DFT results

formula, space group, theory, computed band gap [eV]
Ba6Y2Al4O15, "P2/c, no. 13", HSE, 5.55